Computed values

r2SCAN run on CuZn(SO4)2 in P21/c, monoclinic finished: copper phonon band centre = 193 1/cm, zinc phonon band centre = 163 1/cm, sulfur phonon band centre = 686 1/cm, oxygen phonon band centre = 522 1/cm
r2SCAN run on YPd3Ga2 in P6/mmm finished: distance between the nearest palladium and gallium atoms = 2.54 angstrom, distance between the nearest yttrium and gallium atoms = 3.19 angstrom
r2SCAN run on SrCaGaSi in Amm2, orthorhombic finished: distance between the nearest gallium and silicon atoms = 2.55 angstrom, distance between the nearest calcium and gallium atoms = 3.19 angstrom, distance between the nearest strontium and silicon atoms = 3.23 angstrom
r2SCAN run on Ta5Nb4Mo3B4C8 in Amm2, orthorhombic finished: net spin moment = 0.00 Bohr magnetons per atom